DFT (r2SCAN) gives β-Sn (I41/amd) an in-plane ρλ product of 8.160 10⁻¹⁶ Ω m² and a ρλ along the c-axis of 9.636 10⁻¹⁶ Ω m².
DFT-PBEsol gives hcp Ti (+1.5% biaxial strain in the (0001) plane) an in-plane ρλ product of 11.72 10⁻¹⁶ Ω m², a ρλ along the c-axis of 10.43 10⁻¹⁶ Ω m², a strain-induced change in total energy of 4.585 meV per atom and a mean in-plane stress σ_∥ (positive = tensile) of 2.899 GPa.
DFT-PBEsol predicts that RuIrAgTi (No. 156) has an in-plane ρλ product of 6.560 10⁻¹⁶ Ω m² and a ρλ along the c-axis of 13.53 10⁻¹⁶ Ω m².
DFT (r2SCAN) predicts that WGeC2 (R3m) has an in-plane ρλ product of 13.89 10⁻¹⁶ Ω m² and a ρλ along the c-axis of 22.00 10⁻¹⁶ Ω m².